Simulation summary

HSEsol run on Ca2PbWO6 (C2/m) finished: transverse speed of sound in a polycrystal = 2.368 km/s, elastic Debye temperature = 330.0 K
DFT-r2SCAN run on Sr2Pt4Ga3Sn (P-4m2) finished: shear modulus = 18.1 GPa, Young's modulus = 51.2 GPa, Poisson ratio = 0.42, density = 10.3 g/cm³, hydrostatic bulk modulus = 103 GPa, universal anisotropy index = 5.6
r2SCAN+SOC run on tetragonal zircon bismuth orthovanadate, p-type conduction finished: highest power factor over relaxation time (300 K) = 11 ×10¹⁰ W/(m K² s), highest power factor over relaxation time (600 K) = 30 ×10¹⁰ W/(m K² s), highest power factor over relaxation time (900 K) = 43 ×10¹⁰ W/(m K² s)
DFT-r2SCAN run on Rb2SnH5F (I4mm) finished: onset of strong absorption (10 per μm) = 4.984 eV, reflectance at 589 nm = 7.303 %, refractive index at 589 nm = 1.741, extinction coefficient at 589 nm = 0.000, refractive index at 193 nm = 2.248, extinction coefficient at 193 nm = 0.800